Formula & Space group & Method & E$_{form}$ [eV atom⁻¹] \\
\hline
PbZn26S27 & F-43m & r2SCAN meta-GGA & -0.9 \\
orthorhombic lithium gallate & Pna2$_{1}$, no. 33 & HSE06 hybrid DFT & -2.1 \\
cubic Ba$_{2}$MgSe$_{6}$W & Fm$\bar{3}$m, no. 225 & DFT (PBEsol) & -1.0 \\
Hg3(BO3)F & R3m & r²SCAN+rVV10 & -1.3 \\
monoclinic AsISe & C2/m, no. 12 & r2SCAN meta-GGA & -0.2 \\
orthorhombic BaPd & Pnma, no. 62 & r2SCAN meta-GGA & -0.6 \\
ScFe2 & Imma & r2SCAN meta-GGA & 0.0 \\
orthorhombic potassium stannate & Cmc2$_{1}$, no. 36 & r2SCAN meta-GGA & -1.8 \\